CoPdNi3 in Imm2, +2.4% uniaxial strain along [001] | PBEsol+DMFT | electronic heat capacity coefficient γ: 136.60 mJ/(mol K²)
Ru₂CuNi₂Co₂ in Pm, no. 6 | PBEsol+DMFT | electronic heat capacity coefficient γ: 57.820 mJ/(mol K²)
Hf2MoN in Immm | PBEsol+DMFT | electronic heat capacity coefficient γ: 6.496 mJ/(mol K²)
B2 AlCo in Pm3̄m, no. 221, +2.4% shear strain between [110] and [001] | PBEsol+DMFT | electronic heat capacity coefficient γ: 2.136 mJ/(mol K²)
GaAl₂WTiHf in Cm, no. 8, 1 + 1 superlattice | PBEsol+DMFT | electronic heat capacity coefficient γ: 9.918 mJ/(mol K²)
Cd₂Ti₆P in P6̄2m, no. 189 | PBEsol+DMFT | electronic heat capacity coefficient γ: 34.866 mJ/(mol K²)
IrCoSb₂O₈ in P1̄, no. 2 | PBEsol+DMFT | electronic heat capacity coefficient γ: 17.98 mJ/(mol K²)
W3VSe3Te5 in P3m1 | PBEsol+DMFT | electronic heat capacity coefficient γ: 22.48 mJ/(mol K²)
RuLaGeN in P4/nmm, no. 129 | PBEsol+DMFT | electronic heat capacity coefficient γ: 3.520 mJ/(mol K²)
MAX-phase GaTi₂N, +1.5% uniaxial strain along [0001] | PBEsol+DMFT | electronic heat capacity coefficient γ: 4.804 mJ/(mol K²)
NiYO₃ in Pnma, no. 62 | PBEsol+DMFT | electronic heat capacity coefficient γ: 12.970 mJ/(mol K²)
Ni₅Ir (010) in Amm2, no. 38, 3.8 Å film | PBEsol+DMFT | electronic heat capacity coefficient γ: 94.08 mJ/(mol K²)
FeBaSi₃ in I4mm, no. 107 | PBEsol+DMFT | electronic heat capacity coefficient γ: 9.115 mJ/(mol K²)
V₂PtGe₄ in R3̄m, no. 166, on the lattice of PtNi2Ge4 | PBEsol+DMFT | electronic heat capacity coefficient γ: 40.075 mJ/(mol K²)
Ga₂NiRh₃ in P3̄m1, no. 164, +2.25% shear strain between [0001] and [11-20] | PBEsol+DMFT | electronic heat capacity coefficient γ: 26.682 mJ/(mol K²)
Ni₂FeTe₄ in C2/m, no. 12 | PBEsol+DMFT | electronic heat capacity coefficient γ: 19.908 mJ/(mol K²)
Co₂Si (110) in Pnma, no. 62, 5.8 Å film | PBEsol+DMFT | electronic heat capacity coefficient γ: 31.08 mJ/(mol K²)
Zr4TiZn in P4/mmm | PBEsol+DMFT | electronic heat capacity coefficient γ: 20.250 mJ/(mol K²)
PdPt in P6̄m2, no. 187 | PBEsol+DMFT | electronic heat capacity coefficient γ: 9.290 mJ/(mol K²)
Co₂RuGeSi₂ in P4mm, no. 99 | PBEsol+DMFT | electronic heat capacity coefficient γ: 15.282 mJ/(mol K²)
W2Ir3Co3 in P-6m2, +1.5% biaxial strain in the (11-20) plane, other dimensions held | PBEsol+DMFT | electronic heat capacity coefficient γ: 27.672 mJ/(mol K²)
Nb₂Ta₂S₇Se in P3m1, no. 156 | PBEsol+DMFT | electronic heat capacity coefficient γ: 19.84 mJ/(mol K²)
CrScMg₂O₆ in C2/m, no. 12, on the lattice of Mg2ScMoO6 | PBEsol+DMFT | electronic heat capacity coefficient γ: 38.91 mJ/(mol K²)
Ni₃BaP₂ in C2/m, no. 12 | PBEsol+DMFT | electronic heat capacity coefficient γ: 12.348 mJ/(mol K²)
NiRbH in Cmcm, no. 63 | PBEsol+DMFT | electronic heat capacity coefficient γ: 8.178 mJ/(mol K²)
InV₃N in Pm3̄m, no. 221 | PBEsol+DMFT | electronic heat capacity coefficient γ: 29.950 mJ/(mol K²)
Co₃Ti (0001) in P6₃/mmc, no. 194, 6.2 Å film | PBEsol+DMFT | electronic heat capacity coefficient γ: 39.564 mJ/(mol K²)
Cu₄Ni₅Co in P4/mmm, no. 123 | PBEsol+DMFT | electronic heat capacity coefficient γ: 89.19 mJ/(mol K²)
Al₃Rh₂Re in P4/mmm, no. 123 | PBEsol+DMFT | electronic heat capacity coefficient γ: 9.162 mJ/(mol K²)
PdSn₆Se₂ in P6̄2m, no. 189 | PBEsol+DMFT | electronic heat capacity coefficient γ: 8.379 mJ/(mol K²)
NbZrCO in P4/mmm, no. 123, on the lattice of ZrNbCN | PBEsol+DMFT | electronic heat capacity coefficient γ: 3.856 mJ/(mol K²)
Ni₄Au₅Pd in Cmmm, no. 65 | PBEsol+DMFT | electronic heat capacity coefficient γ: 106.6 mJ/(mol K²)